At the DFT-LDA level, RuNi2Cu in P-6m2 (-2.25% uniaxial strain along [1-100], other dimensions held) shows a density of states within about 0.2 eV of the Fermi level of 1.064 states/eV per atom and a mean Fermi velocity of 3.221 10⁵ m/s.